We ran PET-MAD-S 1.6 (machine-learned potential) on bcc K and found that its cell volume V (2 atoms) is 150.8 Å³. We ran r2SCAN+D4 on InGa2AlO6 (#148) and found that its cell volume (hexagonal axes) is 312.1 Å³, its number of atoms in the cell is 30 and its volume per atom is 10.40 Å³. When CrV3N4 (#187) is calculated with PBE, the conventional cell volume is 67.60 Å³ and the number of atoms in the cell is 8. When Pb3ZrTiSnO9 (Cm) is calculated with PBEsol, the cell volume V is 406.7 Å³ and the number of formula units Z is 2.